{"compound": "La2NiN2", "space_group": "I4/mmm", "method": "r²SCAN, at 300 K with vibrations", "volume at 300 K with vibrations by r2SCAN [Å³ per atom]": 17.19}
{"compound": "RhBO₃", "space_group": "P6₃/m", "method": "r²SCAN, at 300 K with vibrations", "volume at 300 K with vibrations by r2SCAN [Å³ per atom]": 10.37}
{"compound": "Rb-K-Na-Bi compound RbK₂Na₉Bi₄", "space_group": "P4/mmm", "method": "r²SCAN+rVV10, at 300 K with vibrations", "volume at 300 K with vibrations by r2SCAN [Å³ per atom]": 30.74}